* Ca2CdP2 (Cmc21): ensemble Monte Carlo (on r2SCAN's valleys corrected by HSE06) electron v$_{d}$ (100 kV/cm) 1.11 10⁷ cm/s